Simulation summary

* tetragonal intermetallic YPd2Sn2 (#129): DFT (r2SCAN) unit cell volume (10 atoms) 216.0 Å³, volume per atom 21.60 Å³
* monoclinic Sr2LaPaN4 (strontium lanthanum protactinium nitride) (#10): DFT (r2SCAN) unit-cell volume (Z = 1) 142.0 Å³